DFT results

crystal & space group & case & functional & result \\
\hline
RuZn$_{13}$ intermetallic & C2/m & - & DFT-r2SCAN & energy above hull 0.0 meV/atom; cohesive energy 1.91 eV/atom; states at Fermi level 0.22 per eV per atom; unenhanced Sommerfeld coefficient 7.4 mJ/(mol K²); density 7.85 g/cm³ \\
MoAl & P4/nmm & (100) surface, 4.8 Å film & PBEsol+DMFT & electronic heat capacity coefficient γ 4.478 mJ/(mol K²) \\